Simulation summary

crystal & symmetry & theory & r2SCAN gap without the coupling [eV] \\
\hline
C14H32Br6P2Se & P-1, #2 & DFT-r2SCAN & 2.32 \\
cesium aluminum fluoride (Cs3Al2F9) & P6_3/mmc, #194 & DFT-r2SCAN & 8.02 \\
BaCdPH & R-3m & DFT-r2SCAN & 1.05 \\
Ca2AuO2Cl & R-3m, #166 & DFT-r2SCAN & 3.33 \\